{"formula": "Na₃Bi₂O₆", "sg": "P2/c, no. 13", "xc": "a learned potential, on a structure that the potential relaxed and DFT didn't", "equilibrium volume V_0 from ML force field relaxation only (no DFT relaxation) [Å3/atom]": 14.27, "ΔE_f with both energy and relaxation from an ML potential instead of DFT [eV atom⁻¹]": -1.334, "ΔE_MLIP vs. competing phases (MLIP-relaxed, not DFT-relaxed) [meV per atom]": 64}
{"formula": "Na₄Mo₃As₃H", "sg": "P6₃/m, no. 176", "xc": "a learned potential, on a structure that the potential relaxed and DFT didn't", "equilibrium volume V_0 from ML force field relaxation only (no DFT relaxation) [Å3/atom]": 19.34, "ΔE_f with both energy and relaxation from an ML potential instead of DFT [eV atom⁻¹]": -0.282, "ΔE_MLIP vs. competing phases (MLIP-relaxed, not DFT-relaxed) [meV per atom]": 83}